Simulation summary

crystal	space group	theory	result
Tl2S5	P212121	r2SCAN+rVV10	mean Bader charge on thallium atoms 0.63 e; mean Bader charge on sulfur atoms -0.25 e
Pu2H3Cl	P-3m1	r²SCAN	mean Bader charge on plutonium atoms 1.39 e; mean Bader charge on hydrogen atoms -0.64 e; mean Bader charge on chlorine atoms -0.86 e
RaHfSi3O9	P-6c2	r²SCAN	mean Bader charge on radium atoms 1.74 e; mean Bader charge on hafnium atoms 2.81 e; mean Bader charge on silicon atoms 3.33 e; mean Bader charge on oxygen atoms -1.62 e
Ni9InSi2	P4/mmm	r²SCAN	mean Bader charge on nickel atoms -0.16 e; mean Bader charge on indium atoms 0.55 e; mean Bader charge on silicon atoms 0.45 e
CrCu3Au12	P4/mmm	r²SCAN	mean Bader charge on chromium atoms 1.00 e; mean Bader charge on copper atoms 0.42 e; mean Bader charge on gold atoms -0.19 e
ZrZnAl	P63/mmc	r²SCAN	mean Bader charge on zirconium atoms 1.22 e; mean Bader charge on zinc atoms -1.55 e; mean Bader charge on aluminum atoms 0.33 e
Cs4AgBi	C2/c	r²SCAN	mean Bader charge on cesium atoms 0.64 e; mean Bader charge on silver atoms -0.74 e; mean Bader charge on bismuth atoms -1.83 e
K3MgIn3Br8	R-3m	r2SCAN+rVV10	mean Bader charge on potassium atoms 0.84 e; mean Bader charge on magnesium atoms 1.72 e; mean Bader charge on indium atoms 0.73 e; mean Bader charge on bromine atoms -0.80 e
Cs2K12Se7	P-6	r2SCAN+rVV10	mean Bader charge on cesium atoms 0.76 e; mean Bader charge on potassium atoms 0.76 e; mean Bader charge on selenium atoms -1.53 e
LaRh12B6	R-3m	r²SCAN	mean Bader charge on lanthanum atoms 1.75 e; mean Bader charge on rhodium atoms -0.16 e; mean Bader charge on boron atoms 0.02 e
SrTcO4I	C2/m	r2SCAN+rVV10	mean Bader charge on strontium atoms 1.67 e; mean Bader charge on technetium atoms 2.64 e; mean Bader charge on oxygen atoms -0.90 e; mean Bader charge on iodine atoms -0.71 e
TiCuGaAl	Pmmm	r²SCAN	mean Bader charge on titanium atoms 1.16 e; mean Bader charge on copper atoms -0.85 e; mean Bader charge on gallium atoms -0.87 e; mean Bader charge on aluminum atoms 0.57 e
Na2Ag2UTe4	C2/m	r2SCAN+rVV10	mean Bader charge on sodium atoms 0.86 e; mean Bader charge on silver atoms 0.05 e; mean Bader charge on uranium atoms 1.74 e; mean Bader charge on tellurium atoms -0.89 e
YIr2Ga3	Cmcm	r²SCAN	mean Bader charge on yttrium atoms 1.74 e; mean Bader charge on iridium atoms -1.28 e; mean Bader charge on gallium atoms 0.27 e
Sc2Mn3Ni	C2/m	r²SCAN	mean Bader charge on scandium atoms 1.44 e; mean Bader charge on manganese atoms -0.52 e; mean Bader charge on nickel atoms -1.33 e
CaNi	P63/mmc	r2SCAN+rVV10	mean Bader charge on calcium atoms 0.98 e; mean Bader charge on nickel atoms -0.98 e
La8Rh3Pt2	C2/m	r²SCAN	mean Bader charge on lanthanum atoms 1.19 e; mean Bader charge on rhodium atoms -1.82 e; mean Bader charge on platinum atoms -2.05 e
Ba3Pd9Sn2	Immm	r²SCAN	mean Bader charge on barium atoms 1.29 e; mean Bader charge on palladium atoms -0.51 e; mean Bader charge on tin atoms 0.38 e
YCoRu	Imma	r²SCAN	mean Bader charge on yttrium atoms 1.55 e; mean Bader charge on cobalt atoms -0.47 e; mean Bader charge on ruthenium atoms -1.08 e
Sc6CuAg5	Immm	r²SCAN	mean Bader charge on scandium atoms 1.54 e; mean Bader charge on copper atoms -1.53 e; mean Bader charge on silver atoms -1.54 e
Sc2Ni12P7	P-6	r²SCAN	mean Bader charge on scandium atoms 1.62 e; mean Bader charge on nickel atoms 0.10 e; mean Bader charge on phosphorus atoms -0.64 e
Ca2IrInN	P4/mmm	r²SCAN	mean Bader charge on calcium atoms 1.36 e; mean Bader charge on iridium atoms -0.48 e; mean Bader charge on indium atoms -0.89 e; mean Bader charge on nitrogen atoms -1.36 e
Cs	I41/amd	r²SCAN	mean Bader charge on cesium atoms 0.00 e
Na5CeO4	C2/m	r2SCAN+U	mean Bader charge on sodium atoms 0.70 e; mean Bader charge on cerium atoms 2.25 e; mean Bader charge on oxygen atoms -1.44 e